Compound  Symmetry  Functional  Result
NbW3  P4/mmm, tetragonal  PET-MAD-S 1.6 (machine-learned potential)  unit cell volume (Z = 1) 65.72 Å³
SrReSi  P4/nmm  HISS  unit cell volume (Z = 2) 142.8 Å³; volume per atom 23.81 Å³